Computed values

r²SCAN+D3(BJ) run on HfTe2Cl2 [#12] finished: unit cell volume (20 atoms) = 548.7 Å³
MACE-MPA-0 (machine-learned potential) run on Ca3Mn2CoRu3As6 [F222] finished: unit cell volume = 1079 Å³, number of formula units Z = 4
r2SCAN run on InPt3Pd3 [#176] finished: cell volume = 220.4 Å³, number of atoms in the cell = 14
PBE run on NaH6TeO6F [#146] finished: cell volume V (hexagonal axes, Z = 3) = 444.0 Å³
BEEF-vdW run on InAu2Ta2 [#139] finished: volume of the unit cell = 195.9 Å³, number of atoms in the cell = 10
r2SCAN run on K3CsBr4 [#187] finished: cell volume V = 396.8 Å³, number of formula units Z = 1, volume per atom = 49.60 Å³
PBE run on tantalum monosulfide (TaS) [#166] finished: cell volume V (hexagonal axes) = 256.6 Å³, number of formula units Z = 6, volume per atom = 21.38 Å³
SevenNet-l3i5 (machine-learned potential) run on Sn2Mo [#180] (remark: doubtful: it relaxed to a cell whose proportions differ from the given one's by over 8%) finished: unit cell volume (Z = 3) = 181.2 Å³
PBE run on α-elemental iron finished: unit cell volume (2 atoms) = 23.09 Å³
PBE run on InCuSSe [#24] finished: volume of the conventional unit cell (16 atoms) = 377.5 Å³
r2SCAN run on LiAlB4 [P6/mmm] finished: unit cell volume = 51.84 Å³, number of atoms in the cell = 6, volume per atom = 8.640 Å³
PET-OMAD-S (machine-learned potential) run on Ga2InYO6 [#8] finished: volume of the unit cell = 244.6 Å³, number of atoms in the cell = 20
r2SCAN run on ZnHf [#221] finished: conventional cell volume = 35.26 Å³, number of atoms in the cell = 2
PET-OMAD-S+D3(BJ) (machine-learned potential) run on 3R-WS2 [R3m] finished: conventional cell volume (hexagonal axes) = 148.1 Å³, number of atoms in the cell = 9
PBE run on GaVCSn [#156] finished: volume of the conventional unit cell (4 atoms) = 70.37 Å³
optB88-vdW run on Sc2PBi [#194] finished: conventional cell volume = 180.1 Å³, number of formula units Z = 2
r²SCAN+rVV10 run on AuYSrTe3 [#62] finished: unit cell volume = 734.9 Å³, number of formula units Z = 4
r²SCAN+U run on CrLiSi2O6 [#15] finished: volume of the unit cell = 408.4 Å³, number of formula units Z = 4
PBE+D3(BJ) run on PtVTe4 [#10] finished: volume of the unit cell = 148.3 Å³, number of formula units Z = 1
r2SCAN run on Cd2B [#164] finished: cell volume V (6 atoms) = 97.53 Å³
HSE06 run on MnRu2O6 [P-31m] finished: cell volume (9 atoms) = 98.01 Å³
r²SCAN+rVV10 run on MoW5 [#65] finished: unit-cell volume = 189.0 Å³, number of atoms in the cell = 12
r²SCAN0 run on YTl2KCl6 [#225] finished: unit cell volume (40 atoms) = 1344 Å³
r2SCAN run on Ta5MoSi2 [P-4m2] finished: unit cell volume = 129.5 Å³, number of atoms in the cell = 8